Researchers measured Ag and found that its Sommerfeld coefficient is 0.63 mJ/(mol K²).
When Nb0.16Zr0.64B2 (P6/mmm, polycrystal, AlB2 type, arc-melted, not annealed) is measured, the Sommerfeld coefficient is 1.2 mJ/(mol K²).
Researchers measured Mo2C (α-Mo2C, orthorhombic, carbon ordered) and found that its Sommerfeld coefficient is 6.8 mJ/(mol K²).
Researchers measured Sc3FeC4 and found that its Sommerfeld coefficient is 17 mJ/(mol K²).
Researchers measured PtSc (Pm-3m, CsCl type) and found that its Sommerfeld coefficient is 2.6 mJ/(mol K²).
Researchers measured Tb and found that its Sommerfeld coefficient is 4.3 mJ/(mol K²).
When YAl2Si2 (P-3m1, polycrystal, CaAl2Si2 type, trace of Al impurity) is measured, the Sommerfeld coefficient is 5.9 mJ/(mol K²).
When Rh0.9Ru0.1 is measured, the Sommerfeld coefficient is 4.7 mJ/(mol K²).
When CeRu2Si2 (low temperature, heavy fermion paramagnet) is measured, the Sommerfeld coefficient is 350 mJ/(mol K²).
When LaCoGe3 is measured, the Sommerfeld coefficient is 4.4 mJ/(mol K²).
When C24K is measured, the Sommerfeld coefficient is 6 mJ/(mol K²).
Researchers measured Li2Pd3B (P4332, polycrystal, normal state in 7 T) and found that its Sommerfeld coefficient is 9 mJ/(mol K²).